Calculated properties

Na₂DyTmS₄ (P2/m) / DFT-r2SCAN / hole mass (along a): 0.71 m_e / hole mass (along b): 0.71 m_e / hole mass (normal to the ab plane): 3.3 m_e
Cs₃TlTe₂O₈ (P3̄m1) / DFT-r2SCAN / hole mass (in the ab plane): 2.6 m_e / hole mass (along c): 24 m_e
FrK₂CoO₂ (I4/mmm) / DFT-r2SCAN / hole mass (in the ab plane): 5.9 m_e
LaNb(PO₄)₂(SO₄) (Cc) / DFT-r2SCAN / hole mass (at 2° from c): 1.9 m_e / hole mass (at 2° from the normal to the bc plane): 20 m_e / hole mass (along b): 33 m_e
LaSbO₂Se (Cmcm) / DFT-r2SCAN / hole mass (along a): 0.55 m_e / hole mass (along c): 2.1 m_e / hole mass (along b): 3.2 m_e
alumina (Pm) / DFT-r2SCAN / hole mass (at 13° from a): 7.6 m_e / hole mass (along b): 7.8 m_e / hole mass (at 13° from the normal to the ab plane): 11 m_e
Na2BaCaBr6 (R3) / r²SCAN+rVV10 / hole mass (in the ab plane): 11 m_e / hole mass (along c): 3.2 m_e
GdBiCu₂O₂S₂ (P4mm) / DFT-r2SCAN / hole mass (in the ab plane): 2.3 m_e / hole mass (along c): 7.0 m_e
ZrGeTeSe₃ (Cmc2₁) / r²SCAN+rVV10 / hole mass (along c): 0.45 m_e / hole mass (along b): 0.67 m_e / hole mass (along a): 0.95 m_e
Li2PtO3 (C2/m) / DFT-r2SCAN / hole mass (at 9° from the normal to the bc plane): 2.8 m_e / hole mass (along b): 4.7 m_e / hole mass (at 9° from c): 6.3 m_e
CsSr(N₃)₃ (C2/c) / DFT-r2SCAN / hole mass (normal to the bc plane): 3.2 m_e / hole mass (along c): 7.6 m_e / hole mass (along b): 9.7 m_e
CsSnI₂Br perovskite (P4/mmm) / r²SCAN+rVV10 / hole mass (in the ab plane): 0.033 m_e / hole mass (along c): 0.070 m_e
Zn2NCl (Pna21) / DFT-r2SCAN / hole mass (along a): 0.82 m_e / hole mass (along b): 3.0 m_e / hole mass (along c): 5.7 m_e
K₂Co₂PtO₆ (C2/m) / r²SCAN+U / hole mass (along b): 2.8 m_e / hole mass (at 3° from a): 3.4 m_e / hole mass (at 3° from the normal to the ab plane): 6.2 m_e
RbCmO₂ (R3̄m) / DFT-r2SCAN / hole mass (in the ab plane): 3.0 m_e
TlCuPu₂S₄ (Cmcm) / DFT-r2SCAN / hole mass (along a): 1.9 m_e / hole mass (along c): 2.4 m_e / hole mass (along b): 24 m_e